DFT results

Task: estimate the r2SCAN+U result for Ba₄Co₆F₁₉ [C2, no. 5].
Answer: splitting between the top valence band and the next same-spin band 0.89 eV and energy spacing ΔE between the α- and β-spin valence-band tops 2.23 eV

Task: estimate the r2SCAN+rVV10 result for Cs3Ac3PaS8 [R-3m].
Answer: splitting between the top valence band and the next same-spin band 2.26 eV and energy spacing ΔE between the α- and β-spin valence-band tops 2.31 eV

Task: estimate the r2SCAN+U+rVV10 result for Rb2WCl4F2 [C2/m].
Answer: splitting between the top valence band and the next same-spin band 0.50 eV

Q: What does r2SCAN+rVV10 give for C₁₆H₂₂CuN₄O₁₀ [P1̄, no. 2]?
A: The splitting between the top valence band and the next same-spin band is 0.24 eV and the energy spacing ΔE between the α- and β-spin valence-band tops is 0.23 eV.